{"compound": "CuTaF6", "space_group": "R-3", "method": "r2SCAN meta-GGA", "vibrational free energy (50 K) [meV/atom]": 46, "vibrational free energy (100 K) [meV/atom]": 42, "vibrational free energy (200 K) [meV/atom]": 24, "vibrational free energy (298 K) [meV/atom]": -4, "vibrational free energy (600 K) [meV/atom]": -127, "vibrational free energy (1000 K) [meV/atom]": -348}
{"compound": "Sr2ScTaO6", "space_group": "P21/c", "method": "r2SCAN meta-GGA", "vibrational free energy (50 K) [meV/atom]": 58, "vibrational free energy (100 K) [meV/atom]": 56, "vibrational free energy (200 K) [meV/atom]": 45, "vibrational free energy (298 K) [meV/atom]": 26, "vibrational free energy (600 K) [meV/atom]": -71, "vibrational free energy (1000 K) [meV/atom]": -255}